Computed values

Within DFT (r2SCAN), Ti2CrRh9 (P4/mmm) is found to have a volume of the unit cell of 165.6 Å³ and a number of formula units Z of 1.

MnGeSe4 (P2/m) was studied in r2SCAN+rVV10, where its cell volume V equals 132.7 Å³ and its number of formula units Z equals 1.

BaCu2Ga (P63/mmc) was studied in DFT (r2SCAN), where its unit-cell volume (8 atoms) equals 179.7 Å³.

Sr8Sb3As (Amm2) was studied in MACE-MPA-0 (machine-learned potential), where its unit cell volume equals 882.7 Å³, its number of atoms in the cell equals 24 and its volume per atom equals 36.78 Å³.

Within DFT (r2SCAN), BaZnSi (P-6m2) is found to have a volume of the conventional unit cell (Z = 1) of 80.19 Å³.

AlMo3O6 (P63/m) was studied in DFT (r2SCAN), where its volume of the conventional unit cell (40 atoms) equals 507.2 Å³.

LiAgCu16 (C2/m) was studied in GFN1-xTB (tight binding), where its conventional cell volume (Z = 2) equals 511.3 Å³.

Within DFT (r2SCAN), titanium cobalt antimonide (Pnma) is found to have a unit cell volume (12 atoms) of 195.7 Å³.

La3Au4 (R-3) was studied in DFT (PBEsol), where its volume of the unit cell (hexagonal axes, Z = 6) equals 1036 Å³ and its volume per atom equals 24.66 Å³.

Li2MgZnAs2 (P-4m2) was studied in DFT (r2SCAN), where its volume of the unit cell equals 111.3 Å³, its number of atoms in the cell equals 6 and its volume per atom equals 18.55 Å³.

CoSnO4 (P2/c) was studied in r2SCAN+U+rVV10, where its conventional cell volume (Z = 2) equals 121.7 Å³.

Within hybrid DFT (HSE06), InAl2NSb2 (Cm) is found to have a volume of the unit cell of 273.4 Å³ and a number of atoms in the cell of 12.

Hg2AsBr (Pmma) was studied in r2SCAN+rVV10, where its volume of the unit cell equals 485.1 Å³, its number of formula units Z equals 4 and its volume per atom equals 30.32 Å³.

Ba3V2O7 (I4/mmm) was studied in PBE+U, where its unit cell volume equals 347.0 Å³ and its number of atoms in the cell equals 24.

Ba2SrMg (F-43m) was studied in rev-vdW-DF2, where its unit-cell volume (16 atoms) equals 724.1 Å³ and its volume per atom equals 45.25 Å³.

DyGG (Ia-3d) was studied in r2SCAN+rVV10, where its conventional cell volume equals 1830 Å³ and its number of formula units Z equals 8.

Within PET-MAD-S 1.6 (machine-learned potential), Pb2SnTiO6 (I4/m) is found to have a conventional cell volume of 256.6 Å³, a number of formula units Z of 2 and a volume per atom of 12.83 Å³.

villiaumite (sodium fluoride) was studied in r2SCAN+rVV10, where its unit-cell volume (Z = 4) equals 95.52 Å³ and its volume per atom equals 11.94 Å³.

Within r2SCAN+rVV10, KLuCdPo3 (Cmcm) is found to have a volume of the conventional unit cell (Z = 4) of 839.3 Å³.

BaYO6I (P312) was studied in SevenNet-0 (machine-learned potential), where its volume of the unit cell (9 atoms) equals 156.4 Å³.

SrAgO2 (Cmmm) was studied in DFT (r2SCAN), where its volume of the conventional unit cell (Z = 4) equals 244.8 Å³.

Ag2CdSiTe4 (I-42m) was studied in DFT (r2SCAN), where its conventional cell volume equals 505.1 Å³ and its number of formula units Z equals 2.

Sc2ON (P4/nmm) was studied in DFT (r2SCAN), where its conventional cell volume equals 89.52 Å³ and its number of formula units Z equals 2.

K3O(N3) (P4/mbm) was studied in r2SCAN+rVV10, where its volume of the conventional unit cell (14 atoms) equals 270.8 Å³.